Formula & Symmetry & Functional & Heat of formation [eV per atom] \\
\hline
Cs$_2$Rb$_2$BeAsP & #160 & r2SCAN+D4 & -0.50 \\